Calculations on baddeleyite-type tantalum oxynitride with r2SCAN+rVV10 yield a net magnetic moment of 0.00 μB per formula unit.
Calculations on Pt$_9$FeCr$_2$ [No. 123] with r2SCAN yield a net magnetic moment of 11.27 μB per formula unit.
Calculations on Cr$_2$O$_3$F [No. 38] with HSE06 yield a net magnetic moment of 5.00 μB per formula unit.
Calculations on FePdOTe [No. 129] with PBEsol+SOC (remark: other calculations of this phase find no net moment) yield a net magnetic moment of 3.11 μB per formula unit.
With HSE06, we obtain for CoUPbBaO$_6$ [No. 119] (remark: doubtful: the run may have ended in a false, metastable or unconverged electronic or spin state; another spin order may be lower) a net magnetic moment of 1.0 μB per formula unit.
Calculations on Ni$_5$Co$_2$Fe [No. 65] with r2SCAN (remark: another spin order may be lower) yield a net magnetic moment of 10.15 μB per formula unit.
Calculations on KSrSb [P4/nmm] with PBE yield a net magnetic moment of 0.00 μB per formula unit.
Calculations on K$_2$NiZr$_2$F$_{12}$·6H$_2$O [No. 14] with r2SCAN+U yield a net magnetic moment of 2.00 μB per formula unit.
With r2SCANh, we obtain for MgAl$_2$S$_4$ (magnesium thioaluminate) [No. 227] a net magnetic moment of 0.00 μB per formula unit.
With r2SCAN, we obtain for SnCdLu$_6$O$_{12}$ [No. 146] a net magnetic moment of 0.00 μB per formula unit.
Calculations on Zn$_3$Ba$_2$Se$_5$ [No. 139] with r2SCAN (remark: the magnetic order is undecided) yield a net magnetic moment of 0.27 μB per formula unit.
Calculations on SnMn$_6$MgGe$_5$ [No. 187] with r2SCAN (remark: another spin order may be lower) yield a net magnetic moment of 14.81 μB per formula unit.
Calculations on MgAgAsS$_3$ [No. 198] with r2SCAN yield a net magnetic moment of 0.00 μB per formula unit.
Calculations on BeP$_2$O$_4$F$_4$ [No. 92] with r2SCAN+rVV10 yield a net magnetic moment of 0.00 μB per formula unit.
With r2SCAN, we obtain for Zr6Sn2C5 [P-3m1] a net magnetic moment of 0.00 μB per formula unit.
Calculations on NaAlS2 [Pna21] with r2SCAN+rVV10 yield a net magnetic moment of 0.00 μB per formula unit.